Calculated properties

crystal & symmetry & method & energy of mixing from Ba3SiS4O and Ba3SiSe4O in the R3m structure [meV/atom] \\
\hline
Ba3SiSe2S2O & Cm & LDA & -4.127 \\